First-principles data

According to DFT (LDA), thallous oxide (space group R-3m) has a conventional cell volume (hexagonal axes, 18 atoms) of 380.7 Å³.
According to DFT-r2SCAN, ScRuGa (space group Cmcm) has a conventional cell volume (12 atoms) of 200.7 Å³.
At the r2SCAN+rVV10 level, KAuS (space group C2/m) shows a conventional cell volume (Z = 8) of 696.5 Å³.
At the DFT (LDA) level, thortveitite-type scandium pyrogermanate shows a conventional cell volume of 263.1 Å³ and a number of formula units Z of 2.
At the DFT-PBE level, alpha-NaVO3 (space group C2/c) shows a conventional cell volume of 594.4 Å³ and a number of formula units Z of 8.
According to DFT-r2SCAN, SrCaLaBiO6 (space group Pc) has a conventional cell volume (20 atoms) of 298.0 Å³.
According to r2SCAN+rVV10, Cd2GeTe2Se (space group R3m) has a conventional cell volume (hexagonal axes) of 539.8 Å³, a number of atoms in the cell of 18 and a volume per atom of 29.99 Å³.
According to DFT-HSE06, NaCoO2 (space group Pna21) has a conventional cell volume of 213.9 Å³ and a number of formula units Z of 4.
At the DFT-PBEsol level, ordered Ge1.5Si1.5N4 (space group R3) shows a conventional cell volume (hexagonal axes) of 443.0 Å³, a number of atoms in the cell of 42 and a volume per atom of 10.55 Å³.
At the r2SCAN+rVV10 level, Sr3Zn3Te2O12 (space group Ia-3d) shows a conventional cell volume (Z = 8) of 2106 Å³.
At the RPBE level, rock-salt AgF (space group Fm-3m) shows a conventional cell volume (8 atoms) of 137.3 Å³.
According to DFT-r2SCAN, NaIrS2 (space group P6_3/mmc) has a conventional cell volume (Z = 2) of 144.8 Å³.